First-principles data

Calculations on Ga2NP in P-4m2 with SCAN yield a conventional cell volume of 61.83 Å³ and a number of atoms in the cell of 4.
Calculations on ordered PtS0.5Se0.5Te in Cm, #8 with optPBE-vdW yield a conventional cell volume of 275.7 Å³, a number of atoms in the cell of 12 and a volume per atom of 22.98 Å³.